Formula; Symmetry; Functional; Result
Dy2CuB8O16; P2_1/c, No. 14; r²SCAN+U; "conventional cell volume 528.7 Å³; number of atoms in the cell 54"
orthorhombic Mn2B; Fddd; DFT-PBE; unit cell volume (48 atoms) 425.3 Å³
rutile-type tungsten dioxide; -; DFT-r2SCAN; cell volume V (6 atoms) 66.58 Å³
SbAs3S2Se4; Cm, No. 8; PET-OMat-S+D3(BJ) (machine-learned potential); "unit cell volume (20 atoms) 455.7 Å³; volume per atom 22.79 Å³"
silicon diselenide (SiSe2); Ibam, No. 72; DFT-r2SCAN; unit-cell volume (Z = 4) 367.0 Å³
Sc3Hf2N4; C2/m, No. 12; DFT-PBEsol; unit cell volume (Z = 2) 227.8 Å³
Na2PdPt2Se4; Fmmm, No. 69; r²SCAN+rVV10; volume of the conventional unit cell (Z = 4) 816.8 Å³
cubic sodium tetraselenophosphate; I-43m, No. 217; PET-OMat-S (machine-learned potential); unit cell volume (Z = 2) 402.1 Å³